When Bi2PtTeSe4 (P3m1) is calculated with r²SCAN+D4, the conventional cell volume is 216.7 Å³, the number of atoms in the cell is 8 and the volume per atom is 27.09 Å³.
We ran PBE on CaSrGe (Pnma) and found that its conventional cell volume is 372.1 Å³ and its number of formula units Z is 4.
When BST50 (R3m) is calculated with r²SCAN+D3(BJ)-ATM, the conventional cell volume (hexagonal axes) is 371.3 Å³ and the number of atoms in the cell is 30.
We ran r2SCAN on BiSr₂RbO₅ (Immm) and found that its conventional cell volume is 310.3 Å³ and its number of formula units Z is 2.
When beta-AuTi₃ (Pm-3n) is calculated with PBEsol, the conventional cell volume is 127.7 Å³, the number of atoms in the cell is 8 and the volume per atom is 15.97 Å³.
We ran OFR2 on FrPtH2 (Cmcm) and found that its conventional cell volume (Z = 4) is 357.6 Å³.
When AlInSe₃ (R32) is calculated with SevenNet-l3i5 (machine-learned potential), the conventional cell volume (hexagonal axes, 30 atoms) is 715.9 Å³.
When BiCo₂O₆ (P-31m) is calculated with r2SCAN, the conventional cell volume is 94.47 Å³, the number of formula units Z is 1 and the volume per atom is 10.50 Å³.
When La2Ni4Zn3Ge3 (P6/mmm) is calculated with PET-OMat-S (machine-learned potential), the conventional cell volume is 200.7 Å³, the number of atoms in the cell is 12 and the volume per atom is 16.73 Å³.
When Pd₂Co₅Pt₃ (P3m1) is calculated with EAM (force field), the conventional cell volume (Z = 1) is 129.9 Å³ and the volume per atom is 12.99 Å³.
When Fr₂Se₂S (Cmc2₁) is calculated with rMS-RPBEl (remark: doubtful: it relaxed to a cell whose proportions differ from the given one's by over 8%), the conventional cell volume is 950.4 Å³ and the number of atoms in the cell is 20.
We ran PBE+D3(BJ) on GaN (P-6m2) and found that its conventional cell volume (Z = 1) is 20.19 Å³.
When Bi₃Li₁₂Sb (Imm2) is calculated with PBEsol, the conventional cell volume (Z = 2) is 646.2 Å³.
When CuIn₂ (Fm-3m) is calculated with PBE, the conventional cell volume (Z = 4) is 260.3 Å³.
We ran r2SCAN on VMgO₂ (R-3m) and found that its conventional cell volume (hexagonal axes, Z = 3) is 114.4 Å³ and its volume per atom is 9.530 Å³.
When RhNiF₆ (P312) is calculated with PBEsol, the conventional cell volume is 88.89 Å³ and the number of formula units Z is 1.
When AgCuGeS₂Te (P1) is calculated with r2SCAN, the conventional cell volume is 137.6 Å³, the number of atoms in the cell is 6 and the volume per atom is 22.93 Å³.
We ran r2SCAN on Sn₄CuAuPd (P2/m) and found that its conventional cell volume is 304.5 Å³, its number of formula units Z is 2 and its volume per atom is 21.75 Å³.
We ran HSE06+D3 on Al₂Mg₂Se₅ (P-3m1) and found that its conventional cell volume is 208.4 Å³ and its number of atoms in the cell is 9.
We ran PET-OMat-S (machine-learned potential) on KRbN₆ (I422) and found that its conventional cell volume is 298.1 Å³, its number of formula units Z is 2 and its volume per atom is 18.63 Å³.
When Al₂Zr₅C₃ (R-3m) is calculated with r2SCAN, the conventional cell volume (hexagonal axes, 30 atoms) is 496.8 Å³ and the volume per atom is 16.56 Å³.
When uranium dibismuthide (P4/nmm) is calculated with HSE06 (remark: not the ground state), the conventional cell volume (6 atoms) is 180.6 Å³.
We ran MS2 on stibnite Sb2S3 (Pnma) and found that its conventional cell volume is 502.6 Å³ and its number of atoms in the cell is 20.
We ran r2SCAN on Nb₂Ti₂CN₃ (R-3m) and found that its conventional cell volume (hexagonal axes) is 247.0 Å³ and its number of atoms in the cell is 24.
We ran MACE-MPA-0 (machine-learned potential) on Cu₆LiGe (P-6m2) and found that its conventional cell volume (Z = 1) is 99.23 Å³ and its volume per atom is 12.40 Å³.
When Nb₃HfSi₂Ge₂ (Pm) is calculated with r2SCAN, the conventional cell volume (Z = 1) is 131.2 Å³ and the volume per atom is 16.40 Å³.
When Na2FeO3 (Cc) is calculated with r2SCAN, the conventional cell volume (24 atoms) is 290.9 Å³.
We ran rev-vdW-DF2 on PtTeCl₂ (P2₁/m) (remark: doubtful: it relaxed to a cell whose proportions differ from the given one's by over 8%) and found that its conventional cell volume (Z = 2) is 208.1 Å³.
When SnCdPAs (I2₁2₁2₁) is calculated with r2SCAN, the conventional cell volume is 430.1 Å³, the number of formula units Z is 4 and the volume per atom is 26.88 Å³.
When Pd₂BeS₃ (I-4m2) is calculated with r2SCAN, the conventional cell volume is 625.7 Å³ and the number of formula units Z is 6.
When C₂₆H₁₈Cl₆FeN₁₀S₂ (P-1) is calculated with r²SCAN+rVV10, the conventional cell volume is 737.1 Å³ and the number of formula units Z is 1.
We ran PBE0 on Heusler Pd₂LiGe and found that its conventional cell volume is 218.1 Å³ and its number of formula units Z is 4.